1. strontium hafnium zirconium oxide (Sr₂HfZr₂O₈) (#12): PBEsol volume of the conventional unit cell (26 atoms) 391.3 Å³
2. Mo-Pt compound MoPt₃ (#59): HSE06 unit cell volume (8 atoms) 120.0 Å³, volume per atom 15.00 Å³
3. In₂Si₂S₅O (#8): r2SCAN volume of the conventional unit cell 408.2 Å³, number of atoms in the cell 20, volume per atom 20.41 Å³
4. barium manganese copper arsenide (BaMn₃CuAs₃) (#65): r2SCAN unit cell volume 665.9 Å³, number of formula units Z 4